DFT results

Task: estimate the DFT (PBEsol) result for Mg3Ir2RhIn3 [P-62m, no. 189].
Answer: density of states within about 0.4 eV of the Fermi level 0.412 states/eV per atom

Q: What does r2SCAN meta-GGA give for CrFeB3 [Cmcm]?
A: The resistivity times mean free path along worst axis is 27.0 ×10⁻¹⁶ Ω m².

Q: What does phonons at Γ and the response to a field (r2SCAN) give for BiZrO4 [P-1]?
A: The static permittivity, as AMSET was given it is 29.4 and the polar phonon's effective energy is 61 meV.

Q: What does r2SCAN+rVV10 with HSE06 band edges give for I-4 ZnAl2Te4(100) on I4/m Ba2CaWO6(110)?
A: The valence offset (film less substrate) is 1.21 eV and the conduction offset (film less substrate) is -0.84 eV.

Q: What does r2SCAN meta-GGA give for La4InSnO [Cmcm]?
A: The electrons per atom (filled shells, La 5d) is 1.9, the band centre from the Fermi level (filled shells, La 5d) is -1.95 eV, the electrons per atom (filled shells, La 4f) is 0.1, the band centre from the Fermi level (filled shells, La 4f) is -2.02 eV, the electrons per atom (filled shells, In 5s) is 1.2 and the band centre from the Fermi level (filled shells, In 5s) is -5.30 eV.

Task: estimate the HSE06 hybrid DFT result for the Li vacancy (V_Li) in LiBaAs [P-6m2, no. 187].
Answer: transition level above valence band (+3/-1) 0.13 eV and transition level below conduction band (+3/-1) 1.10 eV

Task: estimate the r2SCAN meta-GGA result for the 193Ir Mössbauer spectrum of Mg2Ti2Ir3 [R-3m].
Answer: mean isomer shift against Ir metal 1.24 mm/s

Q: What does r2SCAN+rVV10 with HSE06 band edges give for monolayer GeSe on In(101) (remark: this method failed a lab check: a barrier's change between two contacts, against spectra)?
A: The electron barrier is 0.709 eV and the hole barrier is 1.161 eV.

Task: estimate the r2SCAN meta-GGA result for Pd3S [Cmcm, no. 63].
Answer: rms displacement at 298 K (Pd, a) 0.083 Å, rms displacement at 298 K (Pd, b) 0.081 Å, rms displacement at 298 K (Pd, c) 0.118 Å, rms displacement at 298 K (S, a) 0.080 Å, rms displacement at 298 K (S, b) 0.074 Å and rms displacement at 298 K (S, c) 0.090 Å

As measured, the interface of AlN with SiC has a valence band offset of 1.4 eV (in size, (0001) face). As measured, the interface of SiC with AlN (wurtzite) has a conduction band offset of 1.7 eV (AlN's edge is the higher, film, SiC is 4H polytype).
Task: estimate the r2SCAN+rVV10 with HSE06 band edges result for F-43m SiC(111)B on top of P63mc AlN(0001)A (remark: this method missed its lab check).
Answer: valence offset (film less substrate) 1.07 eV and conduction offset (film less substrate) -2.35 eV

Q: What does r2SCAN+rVV10 give for glassy Hf–Si–Zr–Al–O (16.3 at.% Hf, 8.5 at.% Si, 5.8 at.% Zr, 3.4 at.% Al and 66.1 at.% O) (remark: a learned potential made the glass)?
A: The mean Born charge (Al) is 3.02 e, the mean Born charge (Hf) is 4.76 e, the mean Born charge (O) is -2.21 e, the mean Born charge (Si) is 3.52 e and the mean Born charge (Zr) is 4.88 e.

Q: What does PET-MAD-S 1.6 (machine-learned potential) give for rhombohedral BiAlO3 [R3c] (+2.25% shear strain between [1-100] and [11-20])?
A: The energy relative to the unstrained cell is 1.731 meV/atom and the shear stress is 2.255 GPa.